DFT results

According to r²SCAN, MnAu3Zn (P21/m) has a stiffness matrix element C46 of 1.8 GPa.